According to r2SCAN+rVV10, Cd3Se2S (space group No. 9) has a m_e* at 8° from c of 0.12 mₑ, an effective electron mass at 8° to the a* axis of 0.12 mₑ and an electron effective mass along [010] of 0.12 mₑ.

According to r2SCAN+rVV10, Cs2VTe2Se (space group C2/m) has an effective electron mass at 25° to the a* axis of 1.7 mₑ, a m_e* at 25° from c of 4.3 mₑ and an electron effective mass along [010] of 8.4 mₑ.

According to r2SCAN+U, ZnScMo3O8 (space group Cc) has a m_e* along a of 1.4 mₑ.

At the r2SCAN level, KSnO2 (space group No. 2) shows an effective electron mass at 21° to the a* axis of 0.46 mₑ, a m_e* at 17° from b of 0.70 mₑ and an electron effective mass at 16° from the normal to the ab plane of 1.5 mₑ.

According to r2SCAN, NaSr2ReO6 (space group P21/c) has an electron effective mass along [010] of 1.3 mₑ, an effective electron mass at 17° to the a* axis of 1.5 mₑ and a m_e* at 17° from c of 2.3 mₑ.

At the r2SCAN+rVV10 level, Pa3TeBr7 (space group No. 156) shows an electron mass m* in the basal (ab) plane of 4.7 mₑ.

According to r2SCAN+rVV10, 3R-Lu2CCl2 has an electron mass m* in the basal (ab) plane of 0.34 mₑ.

At the r2SCAN level, Sr2PdNpO6 (space group No. 12) shows an electron effective mass along [010] of 0.96 mₑ and an effective electron mass in the c direction of 1.0 mₑ.

According to r2SCAN, YAgO2 (space group No. 62) has an effective electron mass in the c direction of 0.68 mₑ, a m_e* along a of 1.1 mₑ and an electron effective mass along [010] of 1.1 mₑ.

At the r2SCAN+rVV10 level, C6H9Cl3O (space group No. 14) shows an electron effective mass along [010] of 4.2 mₑ, an electron effective mass at 3° from the a axis of 18 mₑ and an electron effective mass at 3° from the normal to the ab plane of 47 mₑ.

At the r2SCAN+rVV10 level, Ag2CdGeTe2Se2 (space group No. 5) shows an electron effective mass at 12° from the normal to the ab plane of 0.083 mₑ, an electron effective mass along [010] of 0.084 mₑ and an electron effective mass at 12° from the a axis of 0.10 mₑ.